Calculated properties

BaPt$_{2}$ (P6/mmm) by GGA-PBE → conventional cell volume (Z = 1) 79.17 Å³
W2N (I41/amd) by PET-MAD-S 1.6 (machine-learned potential) → volume of the unit cell 144.8 Å³, number of formula units Z 4